Calculated properties

Task: estimate the DFT (PBE) result for SrCo3P (P4/nmm, tetragonal).
Answer: total magnetic moment per formula unit 0.00 μB

Task: estimate the r2SCAN meta-GGA result for YHfF7 (P21/m).
Answer: total magnetic moment per formula unit 0.00 μB

Task: estimate the DFT (PBEsol) result for Sc2V11Ni3 (P4/mmm).
Answer: total magnetic moment per formula unit 0.00 μB

Task: estimate the r²SCAN+rVV10 result for NaLuO2 (R-3m).
Answer: total magnetic moment per formula unit 0.00 μB